Calculated properties

Compound; Space group; Functional; Result
Cl₆CuNa₂Sn; R3; DFT (r2SCAN); unit-cell volume (hexagonal axes, Z = 3) 716.1 Å³
HfSe5; Cmcm; r2SCAN+D4; unit-cell volume (Z = 4) 632.2 Å³
Mg₃Sn; P6₃/mmc; DFT (r2SCAN); "unit-cell volume (8 atoms) 177.4 Å³; volume per atom 22.18 Å³"
Al₄BaGeSi₃Zr; Pm; DFT-PBE; "unit-cell volume (10 atoms) 212.9 Å³; volume per atom 21.29 Å³"
cubic CTi₂; -; DFT (r2SCAN); "unit-cell volume 640.8 Å³; number of atoms in the cell 48"
CaRh2Zn3; P6/mmm; DFT (r2SCAN); "unit-cell volume 101.2 Å³; number of formula units Z 1"
PbGeF6; R-3m; DFT (r2SCAN); unit-cell volume (hexagonal axes, Z = 3) 306.7 Å³
YNiGe3; Cmmm; optB86b-vdW; unit-cell volume (Z = 4) 357.8 Å³
Ce₄O₇Se₃Si₂; I4₁/amd; DFT (r2SCAN); "unit-cell volume 2179 Å³; number of atoms in the cell 128; volume per atom 17.02 Å³"
GeMgMn; P4/nmm; DFT-PBEsol; unit-cell volume (6 atoms) 94.59 Å³
TiZr2Rh4Zn; R-3m; DFT (r2SCAN); unit-cell volume (hexagonal axes, 24 atoms) 383.4 Å³
Ba2HfO4; I4/mmm; DFT (r2SCAN); unit-cell volume (Z = 2) 234.0 Å³
Ag₃NbS₂Te₂; Cmm2; DFT (r2SCAN); "unit-cell volume 482.1 Å³; number of formula units Z 2; volume per atom 30.13 Å³"
triclinic NiO₆V₂; -; PET-OMat-S (machine-learned potential); unit-cell volume (27 atoms) 308.8 Å³
AlCOSc; P6₃mc; r2SCAN+rVV10; "unit-cell volume 92.32 Å³; number of atoms in the cell 8"
Ba₂PtSr; Cmmm; r2SCAN+rVV10; unit-cell volume (Z = 2) 387.7 Å³